DFT results

Task: estimate the DFT-r2SCAN result for Rb2WN2F2 [Fmm2].
Answer: formation energy -1.6 eV per atom